DFT results

According to PBEsol, orthorhombic CoRuSi3V (Pmm2) has a DOS near EF (about ±0.2 eV) of 0.538 states/eV per atom.

At the r2SCAN with HSE06 band edges level, Al on C's site in MgB12C2 (Imma) (in the growth that favours it most) shows a charge-state +3 formation energy (EF at the VB maximum) of 1.71 eV, a charge-state +2 formation energy (EF at the VB maximum) of 2.15 eV, a charge-state +1 formation energy (EF at the VB maximum) of 2.94 eV and a charge-state -1 formation energy (EF at the VB maximum) of 6.26 eV.

At the r²SCAN level, cubic AuCuMgZr (F-43m) shows a mean Bader basin volume V_Bader of Mg of 5.7 Å^3, a mean Bader basin volume V_Bader of Zr of 14.6 Å^3, a mean Bader basin volume V_Bader of Cu of 20.0 Å^3 and a mean Bader basin volume V_Bader of Au of 29.4 Å^3.

At the r2SCAN+rVV10 level, trigonal As2K2PdSe6 (P-3) shows an electron eff. mass (ab plane) of 0.75 m0 and a me* along c of 5.5 m0.

According to r2SCAN+rVV10, monoclinic K2NpSbSe4 (P2/m) has a normalized first moment of the occupied Sb 5s projected density of states about the VBM of -8.94 eV, a Sb 5p orbital occupancy per atom of 2.3, a Se 4p orbital occupancy per atom of 4.8 and a normalized first moment of the occupied Se 4p projected density of states about the VBM of -3.01 eV.

At the r2SCAN+U+rVV10 level, K3TlMn2Br8 (P-3m1) shows a Mn–Br nearest-neighbor distance of 2.43 angstrom, a K–Br nearest-neighbor distance of 3.09 angstrom and a Tl–Br nearest-neighbor distance of 3.12 angstrom.

According to r²SCAN, tetragonal B2Ru5SnY2 (P4/mbm) has a N(EF) of 0.76 per eV per atom.

At the r2SCAN+U+rVV10 level, monoclinic Cl6FeV (C2/c) shows a net magnetisation M of the isolated layer of 3 μB per formula unit, a geometric thickness of one layer (without vdW radii) of 2.76 angstrom, a center-to-center distance between adjacent layers in the bulk of 5.80 angstrom and a shortest distance between atoms in adjacent layers of 3.63 angstrom.